Computed values

At the r²SCAN level, NbCo4Ir (F-43m) shows a net magnetization of 1.2 Bohr magnetons per atom.

According to r²SCAN, CdMn2ZrO6 (R3, No. 146) has a net magnetization of 0.8 Bohr magnetons per atom.

At the r2SCANh level, HfZrO (Cmmm, No. 65) shows a net magnetization of 0.0 Bohr magnetons per atom.

According to r²SCAN, La3AmZr4O14 (R-3m, No. 166) has a net magnetization of 0.3 Bohr magnetons per atom.